Computed values

Y3Ru2Ga4 (C2/m) / r2SCAN / V_zz(Ru): 4.03 ×10²¹ V/m² / EFG asymmetry (Ru): 0.93 / absolute value of eQV_zz/h at the ruthenium nucleus: 44.9 MHz / highest ν_NQR(Ru): 12.0 MHz
K2Ir(NH3)Cl5 (Pnma) / r2SCAN / V_zz(K): 0.87 ×10²¹ V/m² / EFG asymmetry (K): 0.49 / absolute value of eQV_zz/h at the potassium nucleus: 1.28 MHz / highest ν_NQR(K): 0.663 MHz / V_zz(N): -2.09 ×10²¹ V/m² / EFG asymmetry (N): 0.08
Y3Pt4Ge13 (R3c) / r2SCAN / V_zz(Y): 5.27 ×10²¹ V/m² / EFG asymmetry (Y): 0.18
SrCuScSe3 (Cmcm) / r2SCAN / V_zz(Sr): 1.54 ×10²¹ V/m² / EFG asymmetry (Sr): 0.59 / absolute value of eQV_zz/h at the strontium nucleus: 11.3 MHz / highest ν_NQR(Sr): 1.83 MHz / V_zz(Cu): 0.73 ×10²¹ V/m² / EFG asymmetry (Cu): 0.55
Hf2IrPd (Cmcm) / r2SCAN / V_zz(Pd): -5.63 ×10²¹ V/m² / EFG asymmetry (Pd): 0.53 / absolute value of eQV_zz/h at the palladium nucleus: 89.8 MHz / highest ν_NQR(Pd): 25.7 MHz
LaScIn6 (P4/mmm) / r2SCAN / V_zz(La): 3.66 ×10²¹ V/m² / EFG asymmetry (La): 0.00 / absolute value of eQV_zz/h at the lanthanum nucleus: 18.2 MHz / highest ν_NQR(La): 3.90 MHz / V_zz(Sc): -1.14 ×10²¹ V/m² / EFG asymmetry (Sc): 0.00
LaRhPtGa2 (P4/nmm) / r2SCAN / V_zz(La): 1.91 ×10²¹ V/m² / EFG asymmetry (La): 0.00 / absolute value of eQV_zz/h at the lanthanum nucleus: 9.50 MHz / highest ν_NQR(La): 2.04 MHz / V_zz(Rh): -5.16 ×10²¹ V/m² / EFG asymmetry (Rh): 0.00
C7H13Cl2Mo2NO6 (P-1) / r²SCAN+rVV10 / V_zz(N): 1.82 ×10²¹ V/m² / EFG asymmetry (N): 0.32 / absolute value of eQV_zz/h at the nitrogen nucleus: 0.899 MHz / highest ν_NQR(N): 0.746 MHz
Ag4Zn3Al2 (P-1) / r2SCAN / V_zz(Al): -0.58 ×10²¹ V/m² / EFG asymmetry (Al): 0.90 / absolute value of eQV_zz/h at the aluminum nucleus: 2.05 MHz / highest ν_NQR(Al): 0.552 MHz
anti-Ruddlesden-Popper Ba4Sb2O (I4/mmm) / r²SCAN+rVV10 / V_zz(Sb): -4.91 ×10²¹ V/m² / EFG asymmetry (Sb): 0.00 / absolute value of eQV_zz/h at the antimony nucleus: 64.4 MHz / highest ν_NQR(Sb): 19.3 MHz / V_zz(O): 5.10 ×10²¹ V/m² / EFG asymmetry (O): 0.00
CaMgRu2Ge2 (P4mm) / r2SCAN / V_zz(Ca): -2.09 ×10²¹ V/m² / EFG asymmetry (Ca): 0.00 / absolute value of eQV_zz/h at the calcium nucleus: 2.06 MHz / highest ν_NQR(Ca): 0.441 MHz / V_zz(Mg): -0.95 ×10²¹ V/m² / EFG asymmetry (Mg): 0.00
Ca3Rh2Pt2Ge4 (Immm) / r2SCAN / V_zz(Rh): 4.17 ×10²¹ V/m² / EFG asymmetry (Rh): 0.02
Sc6BiP4 (Cmcm) / r2SCAN / V_zz(Bi): -23.5 ×10²¹ V/m² / EFG asymmetry (Bi): 0.41 / absolute value of eQV_zz/h at the bismuth nucleus: 240 MHz / highest ν_NQR(Bi): 39.5 MHz
WMoCr (I4mm) / r2SCAN / V_zz(Mo): 0.85 ×10²¹ V/m² / EFG asymmetry (Mo): 0.00 / absolute value of eQV_zz/h at the molybdenum nucleus: 0.451 MHz / highest ν_NQR(Mo): 0.135 MHz / V_zz(Cr): -0.58 ×10²¹ V/m² / EFG asymmetry (Cr): 0.00
LaMg3Al2 (Immm) / r2SCAN / V_zz(La): 12.3 ×10²¹ V/m² / EFG asymmetry (La): 0.07 / absolute value of eQV_zz/h at the lanthanum nucleus: 61.2 MHz / highest ν_NQR(La): 13.1 MHz
Tl2SrCr2O8 (R-3m) / r2SCAN / V_zz(Cr): 0.84 ×10²¹ V/m² / EFG asymmetry (Cr): 0.00 / absolute value of eQV_zz/h at the chromium nucleus: 3.04 MHz / highest ν_NQR(Cr): 1.52 MHz
Zr4RhPd (P4/mcc) / r2SCAN / V_zz(Zr): 7.56 ×10²¹ V/m² / EFG asymmetry (Zr): 0.86 / absolute value of eQV_zz/h at the zirconium nucleus: 32.2 MHz / highest ν_NQR(Zr): 8.70 MHz / V_zz(Rh): -8.83 ×10²¹ V/m² / EFG asymmetry (Rh): 0.00
Ba2Pt6ZnP (R-3m) / r2SCAN / V_zz(Ba): -6.71 ×10²¹ V/m² / EFG asymmetry (Ba): 0.00 / absolute value of eQV_zz/h at the barium nucleus: 38.3 MHz / highest ν_NQR(Ba): 19.1 MHz / V_zz(Zn): -9.52 ×10²¹ V/m² / EFG asymmetry (Zn): 0.00
ScZrGa4 (Immm) / r2SCAN / V_zz(Sc): -2.29 ×10²¹ V/m² / EFG asymmetry (Sc): 0.62 / absolute value of eQV_zz/h at the scandium nucleus: 12.2 MHz / highest ν_NQR(Sc): 2.50 MHz / V_zz(Zr): -4.20 ×10²¹ V/m² / EFG asymmetry (Zr): 0.56
TiFe4Al (F-43m) / r2SCAN / V_zz(Ti): 0.00 ×10²¹ V/m² / V_zz(Fe): -7.80 ×10²¹ V/m² / EFG asymmetry (Fe): 0.00 / V_zz(Al): 0.00 ×10²¹ V/m²
Na6O(PO4)Cl (F-43m) / r2SCAN / V_zz(Na): 2.63 ×10²¹ V/m² / EFG asymmetry (Na): 0.17 / absolute value of eQV_zz/h at the sodium nucleus: 6.62 MHz / highest ν_NQR(Na): 3.32 MHz / V_zz(P): 0.00 ×10²¹ V/m² / V_zz(Cl): 0.00 ×10²¹ V/m²
YTiSb (P4/nmm) / r2SCAN / V_zz(Sb): 2.89 ×10²¹ V/m² / EFG asymmetry (Sb): 0.42 / absolute value of eQV_zz/h at the antimony nucleus: 38.0 MHz / highest ν_NQR(Sb): 11.0 MHz
RbPbCoCl5 (C2/c) / r²SCAN+U+rVV10 / V_zz(Rb): 4.40 ×10²¹ V/m² / EFG asymmetry (Rb): 0.54 / absolute value of eQV_zz/h at the rubidium nucleus: 14.2 MHz / highest ν_NQR(Rb): 7.44 MHz / V_zz(Pb): -22.1 ×10²¹ V/m² / EFG asymmetry (Pb): 0.21
Cu3Au4Al (I4/mmm) / r2SCAN / V_zz(Al): 0.06 ×10²¹ V/m² / EFG asymmetry (Al): 0.00 / absolute value of eQV_zz/h at the aluminum nucleus: 0.201 MHz / highest ν_NQR(Al): 0.060 MHz